Simulation summary

Within a dielectric-dependent hybrid + SOC, PbHfO3/LaSc0.25In0.75O3 on PbHfO3(001) (remark: this method failed a lab check: barrier for electrons) is found to have a barrier height for electrons going from PbHfO₃ to LaSc₀.₂₅In₀.₇₅O₃ of 1.211 eV.
Within PET-OMAD-S (machine-learned potential), Ta₂Zr₂In₂AlGa (space group P4mm, no. 99) (SL with (m, n) = (1, 1)) is found to have a volume per atom of 18.6 Å3/atom.
EuHf(BO₃)₂ (space group R3̄, no. 148) was studied in r²SCAN, where its Eu-site μ_spin magnitude (incl. SOC) equals 6.76 μB and its net spin magnetic moment including spin–orbit interaction equals 6.98 μB per formula unit.
Within r2SCAN+rVV10, Ge2SiSe4 (space group P21/c) (at 300 K) is found to have a frequency at 50% cumulative lattice thermal conductivity of 23 cm-1 and a frequency at 90% cumulative lattice thermal conductivity of 54 cm-1.